Calculations on PaSc (space group P4/mmm) with r²SCAN+rVV10 (remark: the magnetic order is undecided) yield a net magnetic moment μ of 0.00 Bohr magnetons per atom.

Calculations on Pt4RuW (space group C2/m) with r2SCAN yield a net magnetic moment μ of 0.13 Bohr magnetons per atom.

With AM05, we obtain for PbMn3 (space group P63/mmc) a net magnetic moment μ of 1.23 Bohr magnetons per atom.

With r2SCAN, we obtain for IrO2 (space group P42/mnm) a net magnetic moment μ of 0.00 Bohr magnetons per atom.

With r2SCAN, we obtain for CrRu3Ga2 (space group P4/mmm) a net magnetic moment μ of 0.24 Bohr magnetons per atom.

With r²SCAN+U, we obtain for Lu2CuMnO6 (space group P21/c) a net magnetic moment μ of 0.00 Bohr magnetons per atom.

With HSE06, we obtain for TaFeBa2O6 (space group P4/mmm) (P4/mmm-type order, 33% pairs of dissimilar atoms) a net magnetic moment μ of 0.50 Bohr magnetons per atom.

With r²SCAN+rVV10, we obtain for VTe4 (space group P4/mcc) a net magnetic moment μ of 0.00 Bohr magnetons per atom.

Calculations on FeMn3AsP3 (space group Pm) with r2SCAN yield a net magnetic moment μ of 0.00 Bohr magnetons per atom.

With r2SCAN, we obtain for InLaBa3P4 (space group R3m) a net magnetic moment μ of 0.00 Bohr magnetons per atom.

Calculations on Ni3PtCo2 (space group Amm2) with PBEsol yield a net magnetic moment μ of 0.97 Bohr magnetons per atom.

With r²SCAN+rVV10, we obtain for In2CdGeAs4 (space group I-42m) a net magnetic moment μ of 0.00 Bohr magnetons per atom.

Calculations on Be3SbP4 (space group P21/m) with r²SCAN+rVV10 yield a net magnetic moment μ of 0.00 Bohr magnetons per atom.

Calculations on U3Tl2RbS8 (space group R3m) with r²SCAN+rVV10 yield a net magnetic moment μ of 0.36 Bohr magnetons per atom.

With r2SCAN, we obtain for WMnRuAl (space group F-43m) a net magnetic moment μ of 0.00 Bohr magnetons per atom.

With r2SCAN, we obtain for TlAgRuF6 (space group C2) a net magnetic moment μ of 0.00 Bohr magnetons per atom.

Calculations on Zn6Co6Mg (space group Immm) with r2SCAN yield a net magnetic moment μ of 0.68 Bohr magnetons per atom.

With LDA, we obtain for Pt2Co3Fe3 (space group Pmm2) a net magnetic moment μ of 1.67 Bohr magnetons per atom.

With r²SCAN+rVV10, we obtain for PdSc2S (space group Cmcm) a net magnetic moment μ of 0.00 Bohr magnetons per atom.

With r²SCAN+U, we obtain for FeY3O6 (space group Cmc21) a net magnetic moment μ of 0.50 Bohr magnetons per atom.

Calculations on Fe5Ge (space group P-3m1) with r2SCAN yield a net magnetic moment μ of 2.15 Bohr magnetons per atom.

Calculations on GaNiV4C2 (space group P-6m2) with r2SCAN yield a net magnetic moment μ of 0.03 Bohr magnetons per atom.

Calculations on GaCu2Ni6 (space group P42/mnm) with r2SCAN yield a net magnetic moment μ of 0.24 Bohr magnetons per atom.

Calculations on AuSi (space group Cmcm) with r2SCAN yield a net magnetic moment μ of 0.00 Bohr magnetons per atom.

Calculations on Sn8CdBe7Sb16 (space group I-4) with HSEsol yield a net magnetic moment μ of 0.00 Bohr magnetons per atom.

Calculations on ZrNiF6 (space group R-3) with r²SCAN+U yield a net magnetic moment μ of 0.00 Bohr magnetons per atom.

Calculations on PtIrBa6 (space group R3) with r2SCAN yield a net magnetic moment μ of 0.00 Bohr magnetons per atom.

Calculations on NbVF6 (space group I4/mmm) (+0.5% uniaxial strain along [110]) with LDA yield a net magnetic moment μ of 0.00 Bohr magnetons per atom.

Calculations on NiPt2CoFe6 (space group P4mm) (pressurized to 5 GPa) with PBEsol yield a net magnetic moment μ of 1.90 Bohr magnetons per atom.

Calculations on Y3Co2Al3 (space group Pnma) with r2SCAN yield a net magnetic moment μ of 0.00 Bohr magnetons per atom.

Calculations on Fe3PuB2 (space group P6/mmm) with PBEsol+SOC (remark: doubtful) yield a net magnetic moment μ of 0.01 Bohr magnetons per atom.

Calculations on Hf2CoCaN4 (space group Cmcm) with r2SCAN yield a net magnetic moment μ of 0.00 Bohr magnetons per atom.